monoclinic GeSi4C2 [Cm], Sn_Si (site 5 of 8), 1-in-24 replacement | GFN1-xTB (tight binding) | DOS near E_F (about ±0.4 eV) 0.202 states/eV per atom
trigonal TaWSSe3 [P-3m1], at 4 gigapascals | HSE06+D3(BJ) | DOS near E_F (about ±0.4 eV) 0.277 states/eV per atom
orthorhombic Fe6Al3VSi2 [Cmmm] | DFT (PBEsol) | DOS near E_F (about ±0.4 eV) 0.743 states/eV per atom | G_Hill 139.4 GPa | Hill-averaged Young's modulus 347.7 GPa | maximum zone-centre phonon frequency ω_max of the modelled cell 400.4 cm^-1 | Fe2AlSi–Fe2AlV mixing energy (P4/mmm endmembers as reference) -36.62 meV atom⁻¹ | ν_VRH 0.248
monoclinic ordered CaAuAgSi1.5Ge0.5 [C2] | DFT (r2SCAN) | DOS near E_F (about ±0.4 eV) 0.275 states/eV per atom | maximum zone-centre phonon frequency ω_max of the modelled cell 448.1 cm^-1 | CaAuAgGe2–CaAuAgSi2 mixing energy (I-4m2 endmembers as reference) -0.617 meV atom⁻¹
La2Pd2ZnSn [Pmc21] | DFT (r2SCAN) | DOS near E_F (about ±0.4 eV) 0.588 states/eV per atom | G_Hill 17.40 GPa | Hill-averaged Young's modulus 48.38 GPa | LaPdZn–LaPdSn mixing energy (Pnma endmembers as reference) 16.57 meV atom⁻¹ | ν_VRH 0.390 | polycrystalline longitudinal elastic wave velocity v_l 3.460 km/s
trigonal ordered SnS1.5Se0.25Te0.25 [P3m1] | mBEEF | DOS near E_F (about ±0.4 eV) 0.156 states/eV per atom
TaCoIr [Pmmm], 1 + 1 superlattice | SG4 | DOS near E_F (about ±0.4 eV) 0.622 states/eV per atom
orthorhombic Al3CuNi2 [Imma] | HISS | DOS near E_F (about ±0.4 eV) 0.281 states/eV per atom | maximum zone-centre phonon frequency ω_max of the modelled cell 387.8 cm^-1 | AlCu–AlNi mixing energy (P6/mmm endmembers as reference) -11.58 meV atom⁻¹
tetragonal HfCrAl6 [P4/mmm] | LAK | DOS near E_F (about ±0.4 eV) 0.298 states/eV per atom | spin polarisation near the Fermi level -23.12 % | maximum local spin moment 3.022 μ_B
orthorhombic Cu3Mo13 [Amm2] | r²SCAN+SOC | DOS near E_F (about ±0.4 eV) 0.767 states/eV per atom
tetragonal Ba2Pd4AuSb3 [P-4m2], neutral Vac_Pd (site 2 of 3), periodic cell with 30 atoms | DFT (r2SCAN) | DOS near E_F (about ±0.4 eV) 0.501 states/eV per atom
monoclinic TiSn3Se8 [P2/m], +3.6% [100] uniaxial strain | r²SCAN+D3(BJ) | DOS near E_F (about ±0.4 eV) 0.228 states/eV per atom | energy difference ΔE with respect to the unstrained lattice 9.165 meV atom⁻¹ | uniaxial stress (+ tensile, − compressive) 3.161 GPa
monoclinic BaZnBiSb [C2/m] | DFT (r2SCAN) | DOS near E_F (about ±0.4 eV) 0.194 states/eV per atom
cubic Laves phase TaCr2, Li_Cr, 1-in-16 replacement | DFT (PBEsol) | DOS near E_F (about ±0.4 eV) 0.839 states/eV per atom
D023 titanium trialuminide | r²SCAN+rVV10 | DOS near E_F (about ±0.4 eV) 0.328 states/eV per atom
orthorhombic TiTaCo [Fmmm] | DFT (PBEsol) | DOS near E_F (about ±0.4 eV) 1.179 states/eV per atom